r²SCAN gives ZrPd3 on GaN(000-1) a specific interfacial energy of 1.51 J m⁻².

r²SCAN + spin-orbit coupling predicts that SnTa2O6 (C2/c) has a spin-orbit-induced spin splitting in the valence band of 0.00 meV, a k-linear spin-splitting coefficient of the valence band of 0.00 eV Å, a conduction-band spin splitting of 0.00 meV and a conduction-band spin-splitting constant α of 0.00 eV Å.

r²SCAN gives RbK2TlF6 (P21/c) a principal component of the electric field gradient at the rubidium site of -5.08 ×10²¹ V/m², an EFG asymmetry parameter η at the Rb site of 0.11, a magnitude of e²qQ/h at the Rb site of 16.4 MHz, a highest Rb NQR frequency of 8.22 MHz, a principal component of the electric field gradient at the potassium site of 1.70 ×10²¹ V/m² and an EFG asymmetry parameter η at the K site of 0.99.

HSE gives yttrium disulfide (#12) a computed minimum vertical gap between the valence and conduction bands of 3.13 eV.

r²SCAN gives the Y-Ni-Sn compound YNi4Sn (#65) an average volume per atom of 15.0 Å^3/atom.

HSE predicts that potassium aluminum telluride (KAlTe2) (#84) (+3% biaxial strain in the (001) plane, other dimensions held) has a mean NN distance of 2.853 Å, a d_min(K–first shell) of 3.538 Å and a distance from potassium to the furthest atom in its first coordination sphere of 4.374 Å.

r²SCAN+rVV10 with HSE06 band edges predicts that perovskite KMgH3(110) on top of hexagonal CaIn2P2(10-10) has a band offset VBM(KMgH3) − VBM(CaIn2P2) of -3.07 eV and a band offset CBM(KMgH3) − CBM(CaIn2P2) of -0.594 eV.

r²SCAN+U+rVV10 predicts that AgMn2I6 (P-31m) has an average volume per atom of 32.8 Å^3/atom.

GGA-PBEsol predicts that MgZn3STe3 (Amm2) has a K_0 of 49 GPa.

r²SCAN+rVV10 predicts that CdAsBr (P21/m) has a hole eff. mass (4° from a) of 0.36 m_e, a hole effective mass m_h* at 4° from the (001) normal of 4.5 m_e and a b-axis hole mass m_h,b of 4.7 m_e.

HSE predicts that magnesium aluminum oxide (Mg7Al22O40) (#8) has a computed minimum vertical gap between the valence and conduction bands of 5.60 eV.

HSE06 + spin-orbit coupling gives holes in RbSH (P21/m) a peak τ-scaled power factor σS²/τ at 300 K of 8.6 ×10¹⁰ W/(m K² s), a peak τ-scaled power factor σS²/τ at 600 K of 21 ×10¹⁰ W/(m K² s) and a peak τ-scaled power factor σS²/τ at 900 K of 29 ×10¹⁰ W/(m K² s).

vdW-DF2 gives strontium thioaluminate (#97) a VRH shear modulus G of 22.09 GPa, an E_VRH of 55.11 GPa, a C11 of 53.45 GPa, a C12 of 24.56 GPa and a C13 of 17.46 GPa.

r²SCAN+U predicts that Sr2CrOsO6 (R-3) has a 300 K effective density of valence-band states N_V of 2.2e+20 per cm³, an E(VB) − E(VB−1) in the spin channel of the valence-band maximum of 0.01 eV and an energy offset to the valence-band maximum of the other spin channel of 0.74 eV.

r²SCAN+rVV10 predicts that CeSe2Br2 (#2) has a 300 K effective density of valence-band states N_V of 5.2e+20 per cm³ and a splitting of the top two valence bands of 0.37 eV.

r²SCAN+rVV10 predicts that Yb3Cu2O4Br2 (#139) has a net magnetic moment μ of 0.09 Bohr magnetons per atom.